Calculated properties

Ce4PaO10 (I4/m) / DFT-r2SCAN / energy above hull 0.0 meV/atom / cohesive energy 7.22 eV/atom / states at Fermi level 0.72 per eV per atom / unenhanced Sommerfeld coefficient 25.6 mJ/(mol K²) / density 7.80 g/cm³ / formation energy with spin-orbit coupling -3.853 eV/atom
Mo3Mn (Pm-3n) / DFT-r2SCAN / energy above hull 64 meV/atom / cohesive energy 4.97 eV/atom / states at Fermi level 0.91 per eV per atom / unenhanced Sommerfeld coefficient 8.60 mJ/(mol K²) / density 9.49 g/cm³
Sr2CuGeSi2 (Fmmm) / DFT-r2SCAN / energy above hull 0.0 meV/atom / cohesive energy 4.02 eV/atom / states at Fermi level 0.12 per eV per atom / unenhanced Sommerfeld coefficient 1.74 mJ/(mol K²) / density 4.42 g/cm³
Ta5Ru (P4/mmm) / DFT-r2SCAN / energy above hull 20 meV/atom / cohesive energy 7.89 eV/atom / states at Fermi level 0.72 per eV per atom / unenhanced Sommerfeld coefficient 10.14 mJ/(mol K²) / density 16.19 g/cm³ / formation energy with spin-orbit coupling -0.216 eV/atom